{"formula": "K4P2S6", "sg": "P21/c", "xc": "r2SCAN+rVV10", "volume of the unit cell (Z = 4) [Å³]": 1292}
{"formula": "YNbO4", "sg": "P21", "xc": "r2SCAN+D3(BJ)-ATM", "cell volume V (Z = 2) [Å³]": 142.7}
{"formula": "cubic gallium(III) arsenide", "xc": "vdW-DF3-opt2", "conventional cell volume [Å³]": 185.5, "number of formula units Z": 4}
{"formula": "tetragonal TiHfSi2O8", "sg": "I-4m2", "xc": "PET-OMat-S (machine-learned potential)", "unit-cell volume [Å³]": 252.1, "number of atoms in the cell": 24}
{"formula": "Au2CdSiSe2Te2", "sg": "Fmm2", "xc": "DFT (LDA)", "volume of the unit cell [Å³]": 851.6, "number of atoms in the cell": 32}
{"formula": "triclinic C14H16Cl2N2O6", "sg": "P-1", "xc": "r2SCAN+rVV10", "cell volume V (40 atoms) [Å³]": 369.2}
{"formula": "tetragonal Au4Pd4Pt", "sg": "I4/mmm", "xc": "PET-OMAD-S (machine-learned potential)", "unit cell volume [Å³]": 280.8, "number of atoms in the cell": 18}
{"formula": "tetragonal AgPt3Zr8", "sg": "P4/mmm", "xc": "DFT-r2SCAN", "unit cell volume [Å³]": 243.8, "number of atoms in the cell": 12}
{"formula": "monoclinic La2LiSbO6", "sg": "C2/m", "xc": "DFT-r2SCAN", "cell volume V (20 atoms) [Å³]": 253.8}
{"formula": "monoclinic Ta2Zn2O7", "sg": "C2/m", "xc": "r2SCAN+rVV10", "conventional cell volume (Z = 2) [Å³]": 292.2, "volume per atom [Å³]": 13.28}
{"formula": "Ir2MnGa", "sg": "P4/mmm", "xc": "mBEEF", "cell volume (4 atoms) [Å³]": 54.11}
{"formula": "cubic Al4Ni3Ru", "sg": "Im-3m", "xc": "DFT-r2SCAN", "unit cell volume (Z = 2) [Å³]": 194.6, "volume per atom [Å³]": 12.16}
{"formula": "monoclinic Al3Ga2ScN6", "sg": "Cm", "xc": "DFT-PBEsol", "cell volume [Å³]": 273.1, "number of formula units Z": 2, "volume per atom [Å³]": 11.38}
{"formula": "tetragonal Ga2ZrMg", "sg": "P4/mmm", "xc": "MS2", "unit cell volume [Å³]": 70.80, "number of atoms in the cell": 4}
{"formula": "hexagonal AlB3As4", "sg": "P-6m2", "xc": "PBE+D3", "cell volume (Z = 1) [Å³]": 165.4}
{"formula": "trigonal SnW2S6", "sg": "P3m1", "xc": "r2SCAN+D3(BJ)", "unit cell volume (9 atoms) [Å³]": 174.3, "volume per atom [Å³]": 19.36}